Computed values

lanthanum chromium phosphide LaCr2P2 in No. 139 | r²SCAN | states at the Fermi level: 0.49 per eV per atom
inverse Heusler Mn2NiGa in No. 216 | r²SCAN | states at the Fermi level: 0.49 per eV per atom
HfTiCoRh intermetallic in No. 216 | r²SCAN | states at the Fermi level: 0.64 per eV per atom
Sc4C2BiSb in No. 187 | r²SCAN | states at the Fermi level: 0.27 per eV per atom
Mg2Au2Bi intermetallic in No. 127 | r²SCAN | states at the Fermi level: 0.33 per eV per atom
LaNi4Si4 in I4/m | r²SCAN | states at the Fermi level: 0.40 per eV per atom
Hf3Ir2CuAl3 in P-62m | r²SCAN | states at the Fermi level: 0.22 per eV per atom
BaRuIn2Ga intermetallic in No. 123 | r²SCAN | states at the Fermi level: 0.66 per eV per atom